DFT results

Ag<sub>3</sub>AlAu<sub>4</sub> (space group P4/mmm) | DFT-r2SCAN | states at the Fermi level per eV per atom of its element (Ag 4d): 0.041 | states at the Fermi level per eV per atom of its element (Au 5d): 0.077 | states at the Fermi level per eV per atom of its element (Al 3p): 0.25
Al<sub>3</sub>Ga<sub>3</sub>Ti<sub>2</sub> (space group Pmmm) | DFT-r2SCAN | states at the Fermi level per eV per atom of its element (Ti 3d): 1.27 | states at the Fermi level per eV per atom of its element (Ga 4s): 0.072 | states at the Fermi level per eV per atom of its element (Ga 4p): 0.22 | states at the Fermi level per eV per atom of its element (Al 3p): 0.16
Pd2AuSb (space group Fm-3m) | DFT-r2SCAN | states at the Fermi level per eV per atom of its element (Pd 4d): 0.23 | states at the Fermi level per eV per atom of its element (Au 5d): 0.086 | states at the Fermi level per eV per atom of its element (Sb 5s): 0.044 | states at the Fermi level per eV per atom of its element (Sb 5p): 0.43
Al<sub>2</sub>B<sub>2</sub>Co<sub>5</sub>Ge (space group P4/mbm) | DFT-r2SCAN | states at the Fermi level per eV per atom of its element (Co 3d): 0.44 | states at the Fermi level per eV per atom of its element (Al 3p): 0.11 | states at the Fermi level per eV per atom of its element (Ge 4s): 0.020 | states at the Fermi level per eV per atom of its element (Ge 4p): 0.15 | states at the Fermi level per eV per atom of its element (B 2p): 0.11
CrFeCoAl (space group F-43m) | DFT-r2SCAN | states at the Fermi level per eV per atom of its element (Cr 3d): 0.25 | states at the Fermi level per eV per atom of its element (Fe 3d): 0.21 | states at the Fermi level per eV per atom of its element (Co 3d): 0.037 | states at the Fermi level per eV per atom of its element (Al 3p): 0.041
Ga<sub>2</sub>PtSc<sub>2</sub> (space group P4/mbm) | DFT-r2SCAN | states at the Fermi level per eV per atom of its element (Sc 3d): 0.86 | states at the Fermi level per eV per atom of its element (Pt 5d): 0.20 | states at the Fermi level per eV per atom of its element (Ga 4s): 0.015 | states at the Fermi level per eV per atom of its element (Ga 4p): 0.24
Ce<sub>6</sub>O<sub>19</sub>Pa<sub>4</sub> (space group Cm) | DFT-r2SCAN | states at the Fermi level per eV per atom of its element (Ce 5d): 0.053 | states at the Fermi level per eV per atom of its element (Ce 4f): 1.76 | states at the Fermi level per eV per atom of its element (Pa 6d): 0.025 | states at the Fermi level per eV per atom of its element (Pa 5f): 1.16 | states at the Fermi level per eV per atom of its element (O 2p): 0.012
Rb2PaTe3O12 (space group R-3m) | DFT-r2SCAN | states at the Fermi level per eV per atom of its element (Pa 6d): 0.045 | states at the Fermi level per eV per atom of its element (Pa 5f): 0.19 | states at the Fermi level per eV per atom of its element (Te 5s): 0.15 | states at the Fermi level per eV per atom of its element (Te 5p): 0.016 | states at the Fermi level per eV per atom of its element (O 2p): 0.045